{"compound": "SnCs2SbF", "space_group": "#160", "method": "HSE06 with spin-orbit coupling", "HSE06 linear spin-splitting constant α_CBM [eV Å]": 0.09, "overall uniaxial spin fraction at the conduction band minimum in HSE06 [%]": 50, "offset of the smallest direct gap above the band gap from the HSE06 hybrid functional with spin-orbit interaction [eV]": 0.01, "HSE06-calculated overall uniaxial share of spin polarisation at the valence band edge [%]": 50, "valence-band-edge valley splitting calculated with HSE06 [meV]": 0.000, "Rashba contribution to the spin texture at the conduction band edge (HSE06) [%]": 100}